Simulation summary

formula, space group, theory, result
TiW5Ge2, "Pmma, No. 51", r2SCAN meta-GGA, unit-cell volume 249.6 Å³; number of atoms in the cell 16
ZrTiN2, P3m1, PET-OMAD-S (machine-learned potential), unit cell volume (12 atoms) 126.5 Å³; volume per atom 10.54 Å³
W2SiN, "P4/mmm, No. 123", PET-OMat-S (machine-learned potential), unit-cell volume (Z = 1) 52.79 Å³; volume per atom 13.20 Å³
rhombohedral LaAlO3, "R-3c, No. 167", PBE+D3, unit cell volume (hexagonal axes) 330.2 Å³; number of atoms in the cell 30; volume per atom 11.01 Å³